According to GLLB-SC, ordered Ga₀.₅Al₀.₅P (P3m1, trigonal) (+2% (0001) biaxial strain) has a hole conductivity effective mass (directional harmonic mean) of 0.331 mₑ.
At the mBEEF level, FrBiBr₆ (R-3, rhombohedral) (+0.75% (11-20) biaxial strain) shows a computed E_g of 0.63 eV.
According to r2SCAN+rVV10, Cu₂BeSiTe₄ (I-42m, tetragonal) has a cell volume per atom of 24.8 Å³/atom.
At the r²SCAN level, δ-dinickel silicide (temp. 600 K) shows a cubic anharmonic force as a percentage of the harmonic force at classical thermal displacements of 26, a percentage contribution of four-phonon processes to the scattering of heat-carrying phonons of 15 and a percentage of κ_lat carried by phonon coherences of 20.
At the r2SCAN+U level, CaFe₃Ti₄O₁₂ (Im-3, cubic) (remark: has imaginary modes) shows a frequency of the most unstable phonon mode of -39 cm⁻¹ and a max. phonon frequency of 786 cm⁻¹.
According to r2SCAN+rVV10, BaSr2SnCl8 (Pmmm) has a computed E_g of 4.03 eV.
According to HSE06+SOC, BaMoON₂ (C222₁, orthorhombic) has a ratio of electrical conductivity to relaxation time at 900 K without doping of 8.2e-05 ×10¹⁸ per Ω m s.
At the r²SCAN level, La₂Pd₃AgAs₄ (P-4m2, tetragonal) shows a L* of 73, a CIELAB red-green coordinate a* of -1, a b* value of -1 and a C* (CIELAB color) of 2.
According to r²SCAN, CaRhPdSn₂ (P4/nmm, tetragonal) has an interband ε_2 at 0.5 eV of 21, an interband ε_2 at 0.75 eV of 43, an interband ε_2 at 1 eV of 41, an interband ε_2 at 1.25 eV of 35, an interband ε_2 at 1.5 eV of 26 and an interband ε_2 at 2 eV of 15.
According to HSE, a N-for-S substitution in Ga₂SiS (I-42d, tetragonal) has a (0/−) acceptor level above the valence band of 0.04 eV and a (0/−) acceptor level below the conduction band of 2.07 eV.
At the r²SCAN level, ScNiRhIr (Pmmm, orthorhombic) (remark: metallic, and in good metals electrons carry most of the heat) shows a K/μ of 2.17, a longitudinal acoustic velocity of 5.36 km s⁻¹, a S-wave velocity V_S of 2.86 km s⁻¹, an average elastic wave velocity v_m of 3.20 km s⁻¹, a T_Debye of 394 K and a minimum phonon thermal conductivity of 1.1 W/(m·K).
According to r2SCAN+SOC, YTeAt (Pmmn, orthorhombic) has a spin splitting of the valence band of 0.00 meV, a spin-splitting parameter α of the valence band of 0.00 eV Å, a spin splitting Δ_CB of 0.00 meV and a SOC-induced spin-splitting parameter α (conduction band) of 0.00 eV Å.
At the r²SCAN level, YMnNi₄ (Cmmm, orthorhombic) shows a net magnetization of 0.67 T and a spin polarization at E_F of -41 %.
According to r²SCAN, the Y₂ScO₃N (10-11) surface (R3m, rhombohedral) has a surface energy σ of 1.16 J m-2.
According to r2SCAN+U, CsK₂V₃F₁₂ (P-1, triclinic) has a hole eff. mass (2° from [111]) of 24 mₑ.
At the r²SCAN level, a neutral vacant Sr site in Sr₂Rh₄PdSb₃ (P-4m2, tetragonal) (30-site supercell) shows a N(E) within ~0.4 eV of E_F of 0.685 states/eV per atom.